Computed values

## cubic barium disilicide
r2SCAN meta-GGA results
unit cell volume: 305.7 Å³
number of atoms in the cell: 12

## C<sub>10</sub>H<sub>14</sub>BrN<sub>3</sub>O<sub>2</sub> (Cc)
r2SCAN+rVV10 results
volume of the unit cell (120 atoms): 1150 Å³
volume per atom: 9.580 Å³

## Hf<sub>4</sub>Fe<sub>2</sub>IrRh (P4/mmm)
DFT (PBEsol) results
conventional cell volume: 128.2 Å³
number of formula units Z: 1

## LiGe (I4<sub>1</sub>/amd)
r2SCAN meta-GGA results
cell volume: 625.6 Å³
number of atoms in the cell: 40

## CuPSe<sub>4</sub> (C2/c)
r2SCAN+rVV10 results
volume of the unit cell: 647.0 Å³
number of formula units Z: 4

## SrCuScS<sub>3</sub> (Cmcm)
r2SCAN+rVV10 results
cell volume (Z = 4): 474.2 Å³

## ScNbCo<sub>2</sub>Bi<sub>2</sub> (R3m)
DFT-LDA results
unit cell volume (hexagonal axes): 326.1 Å³
number of formula units Z: 3
volume per atom: 18.12 Å³

## TaWS<sub>2</sub>Se<sub>2</sub> (Cm)
rVV10 results
conventional cell volume: 247.0 Å³
number of atoms in the cell: 12